{"compound": "EuB2O4 (europium(II) metaborate)", "space_group": "Pbcn", "method": "DFT (r2SCAN)", "Pugh's ratio B/G": 2.03, "longitudinal acoustic velocity [km s⁻¹]": 5.26, "transverse elastic wave velocity v_t [km s⁻¹]": 2.87, "Debye-averaged speed of sound [km s⁻¹]": 3.20, "Debye temperature (Θ_D) [K]": 413, "κ_ph,min [W/(m K)]": 1.2}